Calculated properties

Compound	Symmetry	System	Method	Result
NbOBr2	C2	temperature: 300	Boltzmann equation in PET-MAD, on a structure that the potential relaxed and DFT didn't	average κ_L at room temperature (MLIP, BTE) 8.62 W/mK; direction-averaged LTC in the isotopically pure limit at room temperature (MLP-based phonon BTE) 8.68 W/mK; average phonon linewidth-to-frequency ratio at room temperature from the Boltzmann transport equation with a machine-learned interatomic potential 1.8 %; coherence fraction κ_C/κ_L at room temperature (MLIP, BTE) 2 %; relative weight of the four-phonon channel in the scattering of phonons that carry heat, from MLIP-based Boltzmann transport at room temperature 13 %; phonon mean free path at 50% cumulative lattice thermal conductivity at room temperature (BTE, machine-learning potential) 38.5 nm
scandium ruthenium silicide Sc2RuSi2	C2/m	-	r2SCAN+rVV10	net spin moment 0.00 Bohr magnetons per atom
LaCuOS	P4/nmm	-	PBE	static k value 24.9
tin silicide SnSi3	P-4m2	-1.6% [100] uniaxial strain	r2SCAN	E(ε) − E(0) 2.607 meV/atom; longitudinal stress in uniaxial tension (+) or compression (−) -2.264 GPa